Computed values

compound & symmetry & theory & remark & result \\
\hline
CaCs$_4$F$_{12}$Pb$_3$ & Im$\bar{3}$m & r2SCAN shifted to the HSE06 gap & - & absorption threshold for vertical transitions at α = 10 μm⁻¹ 5.11 eV; linear absorption coefficient (direct transitions, 589 nm) 0.00 per μm; theoretical maximum power conversion efficiency of a 0.5 μm thick solar cell from direct absorption 0.0 % \\
Rb2MgHgF6 & Fm-3m & r2SCAN shifted to the HSE06 gap & - & absorption threshold for vertical transitions at α = 10 μm⁻¹ 6.48 eV; linear absorption coefficient (direct transitions, 589 nm) 0.00 per μm; theoretical maximum power conversion efficiency of a 0.5 μm thick solar cell from direct absorption 0.0 % \\
Mg$_6$O$_8$Si & Fm$\bar{3}$m & r2SCAN shifted to the HSE06 gap & - & absorption threshold for vertical transitions at α = 10 μm⁻¹ 7.32 eV; linear absorption coefficient (direct transitions, 589 nm) 0.00 per μm; theoretical maximum power conversion efficiency of a 0.5 μm thick solar cell from direct absorption 0.0 % \\
ordered Cd$_{0.25}$Zn$_{0.75}$S & P$\bar{4}$3m & r2SCAN shifted to the HSE06 gap & - & absorption threshold for vertical transitions at α = 10 μm⁻¹ 4.14 eV; linear absorption coefficient (direct transitions, 589 nm) 0.00 per μm; theoretical maximum power conversion efficiency of a 0.5 μm thick solar cell from direct absorption 4.9 % \\
HfO$_6$Sr$_2$Zr & Fm$\bar{3}$m & r2SCAN shifted to the HSE06 gap & - & absorption threshold for vertical transitions at α = 10 μm⁻¹ 5.97 eV; linear absorption coefficient (direct transitions, 589 nm) 0.00 per μm; theoretical maximum power conversion efficiency of a 0.5 μm thick solar cell from direct absorption 0.0 % \\
BaFe$_2$O$_5$Sm & P4/mmm & r2SCAN+U shifted to the HSE06 gap & 4f levels left out & absorption threshold for vertical transitions at α = 10 μm⁻¹ 1.65 eV; theoretical maximum power conversion efficiency of a 0.5 μm thick solar cell from direct absorption 27.2 % \\
K$_2$NpO$_6$Y & Fm$\bar{3}$m & r2SCAN shifted to the HSE06 gap & - & absorption threshold for vertical transitions at α = 10 μm⁻¹ 4.01 eV; linear absorption coefficient (direct transitions, 589 nm) 0.00 per μm; theoretical maximum power conversion efficiency of a 0.5 μm thick solar cell from direct absorption 0.2 % \\
Ba2TiPoO6 & Fm-3m & r2SCAN shifted to the HSE06 gap + spin-orbit coupling & - & absorption threshold for vertical transitions at α = 10 μm⁻¹ 3.27 eV; linear absorption coefficient (direct transitions, 589 nm) 0.00 per μm; theoretical maximum power conversion efficiency of a 0.5 μm thick solar cell from direct absorption 7.0 % \\
Cl$_6$Cs$_2$MgMn & Fm$\bar{3}$m & r2SCAN+U+rVV10 shifted to the HSE06 gap & - & absorption threshold for vertical transitions at α = 10 μm⁻¹ 6.10 eV; linear absorption coefficient (direct transitions, 589 nm) 0.00 per μm; theoretical maximum power conversion efficiency of a 0.5 μm thick solar cell from direct absorption 0.0 % \\
Cl$_6$MgPbRb$_2$ & Fm$\bar{3}$m & r2SCAN+rVV10 shifted to the HSE06 gap & - & absorption threshold for vertical transitions at α = 10 μm⁻¹ 5.23 eV; linear absorption coefficient (direct transitions, 589 nm) 0.00 per μm; theoretical maximum power conversion efficiency of a 0.5 μm thick solar cell from direct absorption 0.0 % \\
CdCu$_3$O$_{12}$Ti$_4$ & Im$\bar{3}$ & r2SCAN shifted to the HSE06 gap & - & absorption threshold for vertical transitions at α = 10 μm⁻¹ 3.60 eV; linear absorption coefficient (direct transitions, 589 nm) 0.00 per μm; theoretical maximum power conversion efficiency of a 0.5 μm thick solar cell from direct absorption 1.4 % \\
K$_2$SbScTe$_4$ & P2/m & r2SCAN+rVV10 shifted to the HSE06 gap & - & absorption threshold for vertical transitions at α = 10 μm⁻¹ 1.96 eV; theoretical maximum power conversion efficiency of a 0.5 μm thick solar cell from direct absorption 26.6 % \\
GdV2O4 & C2 & r2SCAN+U shifted to the HSE06 gap & - & absorption threshold for vertical transitions at α = 10 μm⁻¹ 1.52 eV; theoretical maximum power conversion efficiency of a 0.5 μm thick solar cell from direct absorption 27.8 % \\
As$_2$Na$_2$Se$_5$ & C2/m & r2SCAN+rVV10 shifted to the HSE06 gap & - & absorption threshold for vertical transitions at α = 10 μm⁻¹ 0.67 eV; theoretical maximum power conversion efficiency of a 0.5 μm thick solar cell from direct absorption 19.3 % \\
HfS$_4$Te & C2/m & r2SCAN+rVV10 shifted to the HSE06 gap & - & absorption threshold for vertical transitions at α = 10 μm⁻¹ 2.04 eV; theoretical maximum power conversion efficiency of a 0.5 μm thick solar cell from direct absorption 25.7 % \\
Rb2NaCrCl6 & Fm-3m & r2SCAN+U+rVV10 shifted to the HSE06 gap & - & absorption threshold for vertical transitions at α = 10 μm⁻¹ 4.53 eV; linear absorption coefficient (direct transitions, 589 nm) 0.00 per μm; theoretical maximum power conversion efficiency of a 0.5 μm thick solar cell from direct absorption 0.0 % \\
F$_6$Fr$_2$KRh & Fm$\bar{3}$m & r2SCAN shifted to the HSE06 gap & - & absorption threshold for vertical transitions at α = 10 μm⁻¹ 7.75 eV; linear absorption coefficient (direct transitions, 589 nm) 0.00 per μm; theoretical maximum power conversion efficiency of a 0.5 μm thick solar cell from direct absorption 0.0 % \\
Zr2IBr5 & Amm2 & r2SCAN+rVV10 shifted to the HSE06 gap & - & absorption threshold for vertical transitions at α = 10 μm⁻¹ 1.30 eV; theoretical maximum power conversion efficiency of a 0.5 μm thick solar cell from direct absorption 20.7 % \\